Calculated properties

According to r²SCAN, Co₈HfMg₃ [R3m, No. 160] has a magnetic moment at the Hf site of -0.35 Bohr magnetons.

According to r²SCAN, UMn₂Na₃S₆ [C2/m, No. 12] has a magnetic moment at the U site of 1.20 Bohr magnetons.

According to r²SCAN, Sr2ZrOsO6 [C2/m] has a magnetic moment at the Os site of 0.99 Bohr magnetons.

According to r²SCAN, Zn₂Y₃Ca [P4/mmm, No. 123] has a magnetic moment at the Ca site of 0.11 Bohr magnetons.

At the r²SCAN+U+rVV10 level, VScNaBr₆ [P3̄1c, No. 163] shows a magnetic moment at the V site of 2.58 Bohr magnetons.

At the r²SCAN+rVV10 level, TlCu(CO₃)(OH) [P6₃/m, No. 176] shows a magnetic moment at the Cu site of 0.70 Bohr magnetons.

According to r²SCAN+rVV10, PdNiBa₂ [R3m, No. 160] has a magnetic moment at the Ni site of 0.31 Bohr magnetons and a magnetic moment at the Pd site of 0.07 Bohr magnetons.

According to r²SCAN, MnAg₂S₃ [Cc, No. 9] has a magnetic moment at the Mn site of 3.29 Bohr magnetons.

At the r²SCAN+U level, PuMgO₄ [P2₁/c, No. 14] shows a magnetic moment at the Pu site of 1.95 Bohr magnetons.

According to r²SCAN+rVV10, Pu₂GaCsCl₈ [P2/m, No. 10] has a magnetic moment at the Pu site of 4.79 Bohr magnetons.

According to r²SCAN+U, OsPaFeO₆ [C2/c, No. 15] has a magnetic moment at the Fe site of 3.41 Bohr magnetons, a magnetic moment at the Pa site of -0.06 Bohr magnetons and a magnetic moment at the Os site of -1.24 Bohr magnetons.

According to r²SCAN+U, RhCoSr₂O₆ [C2/m, No. 12] has a magnetic moment at the Co site of 2.90 Bohr magnetons and a magnetic moment at the Rh site of 1.04 Bohr magnetons.